First-principles data

Compound & Symmetry & Method & Result \\
\hline
monoclinic Rb2BaMgBr6 & P21/c & r²SCAN+rVV10 & energy above the convex hull 50 meV per atom; cohesive energy per atom 3.50 eV atom⁻¹; ρ_calc 3.82 g/cm³ \\
triclinic Al2Cl2I3Br & P1 & HSE06+D3(BJ) & average volume per atom 29 A^3/atom \\